Simulation summary

KCu<sub>2</sub>H<sub>3</sub>Se<sub>2</sub>O<sub>10</sub> in C2/m, (11-2) surface, terminated by half a plane of O over O (out of HO<sub>2</sub>), KSe (out of KCuHSe<sub>2</sub>O<sub>2</sub>), O (out of HO<sub>2</sub>), half a plane of O and Cu, from the bulk band edges; r²SCAN; surface EA 5.5 eV